Simulation summary

r2SCAN gives Th2Ge (I4/mcm) a net moment per formula unit of 0.00 μB.

r2SCAN+rVV10 gives Nb2OTe2 (P-1, no. 2) a magnetic moment of 0.00 μB per formula unit.

rVV10 predicts that CoCdSe2 (P-4m2, no. 115) (remark: not the ground state) has a net moment of 2.92 μB per formula unit.

r2SCAN predicts that NiPtCo2Fe6 (P4mm, no. 99) (remark: another spin order may be lower) has a magnetic moment of 22.42 μB/formula unit.

r2SCAN+rVV10 gives Cs3Zn4Sb5O18 (P-62c) a net moment of 0.00 μB/formula unit.

r2SCAN predicts that IrScY2S6 (P21/c, no. 14) has a total magnetic moment of 0.00 μB/formula unit.

LDA gives CrCa2O4 (I4/mmm, no. 139) (remark: another spin order may be lower) a net moment of 1.79 μB/formula unit.

r2SCAN gives KNaZrF6 (P4/nmm) a magnetic moment of 0.00 μB per formula unit.

r2SCAN predicts that Zn2CaBa2As2F4 (I4/mmm, no. 139) has a net magnetic moment of 0.00 μB per formula unit.

HSE06 gives BS (P-3m1, no. 164) a magnetic moment of 0.00 μB per formula unit.

r2SCANh predicts that CuO (Cccm) has a total magnetic moment per formula unit of 0.00 μB.

HSE06+D3 gives CdHg2Te3 (Imm2, no. 44) a total magnetic moment of 0.00 μB per formula unit.

r2SCAN predicts that Th2NiC2 (I4/mmm) has a magnetic moment of 0.00 μB/formula unit.

r2SCAN gives RhEuB (P4/nmm, no. 129) a magnetic moment per formula unit of 0.00 μB.

LDA gives MnNbSi2 (Pmn21, no. 31) (remark: another spin order may be lower) a total magnetic moment of 0.99 μB/formula unit.

r2SCAN predicts that Be2Ga2V6O20·H2O (P1) has a net moment per formula unit of 0.00 μB.

HSEsol predicts that CuAgCo2 (Cm, no. 8) (remark: doubtful: the cells may be in different spin or electronic states, so their differences needn't come from the stated change; another spin order may be lower) has a magnetic moment of 3.96 μB/formula unit.

r2SCAN+rVV10 predicts that CdOsBr6 (C2/m) has a magnetic moment of 0.00 μB/formula unit.

r2SCAN predicts that Sn6Nb6Tb (P6/mmm, no. 191) (remark: 4f moments left out) has a net moment per formula unit of 0.00 μB.

r2SCAN+rVV10 gives MgCd2As2 (P-3m1) a net moment of 0.00 μB/formula unit.

r2SCAN gives HfY2N3 (Immm, no. 71) a total spin moment of 0.00 μB per formula unit.

LDA gives VZrPtS6 (P3m1) (remark: another spin order may be lower) a magnetic moment per formula unit of 1.07 μB.

r2SCAN gives Cs2NaLiSe4 (I-42m) a net magnetic moment of 0.00 μB/formula unit.

r2SCAN gives LiKGe4Si2P6 (Pm, no. 6) a total magnetic moment of 0.00 μB/formula unit.